Calculated properties

Formula, Symmetry, Case, Method, Harmonic heat capacity at 298 K by r2SCAN [J/(mol K)]
orthorhombic CaMg2Ag, Cmcm, -, "r2SCAN, harmonic, at constant volume", 95.2
C15 HoAl2, -, element: Al, "r2SCAN, harmonic, at constant volume", 68.4
tetragonal Zr2Si (dizirconium silicide), I4/mcm, -, "r2SCAN, harmonic, at constant volume", 68.1
dicesium tin hexaiodide double perovskite (Cs2SnI6), -, element: Cs, "r2SCAN+rVV10, harmonic, at constant volume", 221.4
monoclinic Na2Sr2Ti4VSi2O16(PO4), C2, -, "r2SCAN, harmonic, at constant volume", 570
trigonal KLuP2S6, P312, -, "r2SCAN, harmonic, at constant volume", 215
rhombohedral Ca4SiO6, R-3c, element: Ca, "r2SCAN, harmonic, at constant volume", 210
cubic NaBaSi2O6, Fm-3m, -, "r2SCAN, harmonic, at constant volume", 194